First-principles data

DFT-r2SCAN run on Sn₃Ce₅ [I4/mcm] finished: formation energy from the elements = -0.75 eV per atom
DFT-r2SCAN run on AgHf₃ [Pm3̄n] finished: principal EFG component V_zz at the Hf site = 24.3 ×10²¹ V/m², η_Q(Hf) = 0.00, abs(C_Q) for Hf = 1982 MHz, highest Hf NQR frequency = 425 MHz, principal EFG component V_zz at the Ag site = 0.00 ×10²¹ V/m²
DFT-r2SCAN run on Pd2CuAl [I4/mmm], (112) surface finished: workfunction = 4.80 eV
DFT-r2SCAN run on Zn₃CdSe₃Te [P3m1] finished: calculated band gap = 0.30 eV
DFT-r2SCAN run on ScB₂ in contact with InAlAs₂(001) finished: interface energy per unit area = 1.33 J/m^2
DFT-r2SCAN run on MgS [R3m] finished: second-order elastic constant C11 = 91.2 GPa, second-order elastic constant C12 = 49.5 GPa, second-order elastic constant C13 = 41.2 GPa, second-order elastic constant C33 = 93.4 GPa, second-order elastic constant C44 = 19.3 GPa, second-order elastic constant C14 = 3.5 GPa
DFT-r2SCAN run on Ir₂CaO₆ [Pnma] finished: per-axis rms displacement of Ca atoms from equilibrium at 0 K = 0.046 Å, per-axis rms displacement of Ir atoms from equilibrium at 0 K = 0.025 Å, per-axis rms displacement of O atoms from equilibrium at 0 K = 0.054 Å
PET-OMat-S+D3(BJ) (machine-learned potential) run on Al₂Ga₂BAs₅ [R3m] finished: G_Hill = 43.23 GPa, E_Hill = 109.4 GPa, elastic stiffness c11 = 137.3 GPa, elastic stiffness c12 = 48.36 GPa, elastic stiffness c13 = 40.49 GPa, elastic stiffness c33 = 168.4 GPa